Simulation summary

crystal  symmetry  functional  remark  result
NiAuPtFe  Pmmm  SevenNet-0 (machine-learned potential)  not the ground state  cell volume V 56.62 Å³; number of formula units Z 1
K4RuO5  C2  r²SCAN  -  unit cell volume 358.6 Å³; number of atoms in the cell 20
IrRu5W2  Amm2  PET-OMAD-S (machine-learned potential)  -  unit cell volume (16 atoms) 222.9 Å³
BaAs2Bi  C2/m  HISS  -  unit cell volume 503.2 Å³; number of formula units Z 4
Sn2GeTe3  P-3m1  GGA-PBEsol  -  unit-cell volume 175.6 Å³; number of formula units Z 1
KAg2NpCl8  P-1  r2SCAN+rVV10  -  volume of the unit cell (12 atoms) 324.8 Å³
Ir5Fe2Si  Pbam  MACE-MPA-0 (machine-learned potential)  not the ground state  volume of the conventional unit cell 219.0 Å³; number of atoms in the cell 16
AuBa2N  R-3m  MACE-MPA-0+D3(BJ) (machine-learned potential)  -  cell volume (hexagonal axes) 332.8 Å³; number of formula units Z 3
ordered Na0.5Li0.5ScHf2S6  Cm  r²SCAN  -  unit cell volume (40 atoms) 922.0 Å³
MnBiCu2Se4  I-42m  GGA-PBEsol  -  cell volume 380.0 Å³; number of formula units Z 2; volume per atom 23.75 Å³
Zn6Cu2Ir  P-3m1  r²SCAN  -  cell volume V 119.6 Å³; number of formula units Z 1
CuZrHf  P4/nmm  GGA-PBEsol  -  conventional cell volume 110.3 Å³; number of atoms in the cell 6
Ti4Si3Ge  Cmmm  GGA-PBE  -  cell volume V 242.5 Å³; number of formula units Z 2
GaFeNb  Imma  r²SCAN  -  unit-cell volume (12 atoms) 172.9 Å³
BiHgCsF6  P312  r²SCAN  -  unit cell volume 209.0 Å³; number of formula units Z 1; volume per atom 23.22 Å³
Ga3InP4  Amm2  GGA-PBEsol  -  conventional cell volume 361.1 Å³; number of formula units Z 2; volume per atom 22.57 Å³